DFT results

At the r²SCAN+rVV10 level, the AlAsO$_4$ (01$\bar{1}$2) [P3$_1$21]/YAlO$_3$ (100) [Pnma] interface shows a work of separation W$_{sep}$ of 1.84 J/m^2 and a shortest nearest-neighbor distance across the interface of 1.82 angstrom. At the r²SCAN+rVV10 level, the (101) surface of HfSb2 [P4/nmm] shows an electron work function of 4.75 eV. According to a dielectric-dependent hybrid + SOC, the interface of β-Al$_{0.75}$Ga$_{1.25}$O$_3$ with β-Al$_{0.5}$In$_{0.5}$GaO$_3$ on a (010) β-Ga$_2$O$_3$ substrate (remark: this method failed a lab check: barrier for holes) has a valence band discontinuity ΔE$_v$ (positive if higher in β-Al$_{0.75}$Ga$_{1.25}$O$_3$) of -0.212 eV. At the r²SCAN+U level, Cu2SnF8 [C2/m] shows a formation enthalpy of -2.22 eV atom⁻¹.